| Crystal | Symmetry | Theory | Result |
|---|---|---|---|
| TiPt₅Be₄ | P4/mmm, no. 123 | DFT-r2SCAN | nearest neighbours (Pt–Be) 2.43 Å; nearest neighbours (Ti–Pt) 2.79 Å |
| FePb₂ | I4/mcm, no. 140 | DFT-r2SCAN | lowest optical phonon at the zone centre (negative if imaginary) -31.96 cm⁻¹ |
| monolayer MoSe₂ on a Ta (111) electrode | - | r2SCAN+rVV10 | unrelaxed work of separation 1.87 J/m²; spacing 2.04 Å; work function of the contact 3.71 eV; change of vacuum level on adding the sheet 0.746 eV |
| Sr₂MgGeN | P4/mmm, no. 123 | DFT-r2SCAN | nearest neighbours (Mg–N) 2.03 Å; nearest neighbours (Sr–N) 2.68 Å; nearest neighbours (Sr–Ge) 3.36 Å |